{"compound": "GaPTi", "space_group": "P6̄2m", "method": "MACE-MPA-0 (machine-learned potential)", "unit cell volume (Z = 3) [Å³]": 136.6, "volume per atom [Å³]": 15.18}
{"compound": "AuHf", "space_group": "P4/nmm", "method": "PET-OMat-S (machine-learned potential)", "unit cell volume [Å³]": 78.25, "number of formula units Z": 2}
{"compound": "trifluoromethyl iodide", "space_group": "Cmc2₁", "method": "SevenNet-0+D3(BJ) (machine-learned potential)", "cell volume V [Å³]": 396.1, "number of formula units Z": 4, "volume per atom [Å³]": 19.81}
{"compound": "AgI3", "space_group": "R-3m", "method": "HSE06 hybrid DFT", "unit-cell volume (hexagonal axes, 12 atoms) [Å³]": 488.1}